Computed values

When Li2U3O7(PO4)2 [I41/amd] is calculated with r²SCAN, the frequency ω of the strongest infrared-active mode is 971 cm⁻¹, the IR intensity of the most intense mode is 3430 km/mol, the total integrated IR intensity is 17908 km/mol and the maximum polar LO phonon wavenumber is 1089 cm⁻¹.
When Li2CaHfF8 [I-4] is calculated with r²SCAN, the frequency ω of the strongest infrared-active mode is 448 cm⁻¹, the IR intensity of the most intense mode is 931 km/mol, the total integrated IR intensity is 3556 km/mol and the maximum polar LO phonon wavenumber is 602 cm⁻¹.
When In3CrO6 [R-3] is calculated with r2SCAN+U and HSE06, the frequency ω of the strongest infrared-active mode is 416 cm⁻¹, the IR intensity of the most intense mode is 1987 km/mol, the total integrated IR intensity is 6908 km/mol and the maximum polar LO phonon wavenumber is 669 cm⁻¹.
When beta-Na2ThF6 is calculated with r²SCAN, the frequency ω of the strongest infrared-active mode is 272 cm⁻¹, the IR intensity of the most intense mode is 636 km/mol, the total integrated IR intensity is 2201 km/mol and the maximum polar LO phonon wavenumber is 475 cm⁻¹.
When Cs2BeF4 (cesium tetrafluoroberyllate) [Pnma] is calculated with r²SCAN, the frequency ω of the strongest infrared-active mode is 796 cm⁻¹, the IR intensity of the most intense mode is 510 km/mol, the total integrated IR intensity is 1907 km/mol and the maximum polar LO phonon wavenumber is 864 cm⁻¹.
We ran r2SCAN+rVV10 and r2SCAN on Ag2MgP2S6 [C2/c] and found that its frequency ω of the strongest infrared-active mode is 557 cm⁻¹, its IR intensity of the most intense mode is 836 km/mol, its total integrated IR intensity is 3101 km/mol and its maximum polar LO phonon wavenumber is 585 cm⁻¹.
We ran r2SCAN+U and HSE06 on Sr3PbNiO6 [R-3c] and found that its frequency ω of the strongest infrared-active mode is 338 cm⁻¹, its IR intensity of the most intense mode is 1500 km/mol, its total integrated IR intensity is 6363 km/mol and its maximum polar LO phonon wavenumber is 535 cm⁻¹.
We ran r2SCAN+rVV10 and r2SCAN on Ba3AlS4Cl [Pnma] and found that its frequency ω of the strongest infrared-active mode is 494 cm⁻¹, its IR intensity of the most intense mode is 571 km/mol, its total integrated IR intensity is 3086 km/mol and its maximum polar LO phonon wavenumber is 524 cm⁻¹.
We ran r2SCAN+rVV10 and r2SCAN on C4H4Li2O6 (lithium tartrate) [C2221] and found that its frequency ω of the strongest infrared-active mode is 3165 cm⁻¹, its IR intensity of the most intense mode is 4490 km/mol, its total integrated IR intensity is 10314 km/mol and its maximum polar LO phonon wavenumber is 3262 cm⁻¹.
We ran r²SCAN on ErPS [Pnma] and found that its frequency ω of the strongest infrared-active mode is 238 cm⁻¹, its IR intensity of the most intense mode is 282 km/mol, its total integrated IR intensity is 965 km/mol and its maximum polar LO phonon wavenumber is 396 cm⁻¹.
We ran r2SCAN+rVV10 and r2SCAN on ZnInGaTe2Se2 [P1] and found that its frequency ω of the strongest infrared-active mode is 195 cm⁻¹, its IR intensity of the most intense mode is 250 km/mol, its total integrated IR intensity is 1201 km/mol and its maximum polar LO phonon wavenumber is 248 cm⁻¹.
We ran r²SCAN on TaSeO5 [P1] and found that its frequency ω of the strongest infrared-active mode is 571 cm⁻¹, its IR intensity of the most intense mode is 1813 km/mol, its total integrated IR intensity is 8197 km/mol and its maximum polar LO phonon wavenumber is 1001 cm⁻¹.
When MgCdTe2 [Amm2] is calculated with r2SCAN+rVV10 and r2SCAN, the frequency ω of the strongest infrared-active mode is 229 cm⁻¹, the IR intensity of the most intense mode is 122 km/mol, the total integrated IR intensity is 615 km/mol and the maximum polar LO phonon wavenumber is 278 cm⁻¹.
We ran r2SCAN and PBEsol+U on AgCrTiS4 [Cm] and found that its frequency ω of the strongest infrared-active mode is 76 cm⁻¹, its IR intensity of the most intense mode is 1444 km/mol, its total integrated IR intensity is 5215 km/mol and its maximum polar LO phonon wavenumber is 385 cm⁻¹.
We ran r²SCAN on SrAg2GeS4 [I222] and found that its frequency ω of the strongest infrared-active mode is 388 cm⁻¹, its IR intensity of the most intense mode is 329 km/mol, its total integrated IR intensity is 2051 km/mol and its maximum polar LO phonon wavenumber is 408 cm⁻¹.
When CdZn3O4 [P3m1] is calculated with r²SCAN, the frequency ω of the strongest infrared-active mode is 360 cm⁻¹, the IR intensity of the most intense mode is 2455 km/mol, the total integrated IR intensity is 4252 km/mol and the maximum polar LO phonon wavenumber is 581 cm⁻¹.